Simulation summary

1. AlZr4C2As (space group P-6m2): PET-OMAD-S (machine-learned potential) unit cell volume (Z = 1) 131.8 Å³
2. Hg2Mg2Te3Se (space group Fmm2): HSE06 unit cell volume 1048 Å³, number of formula units Z 4, volume per atom 32.74 Å³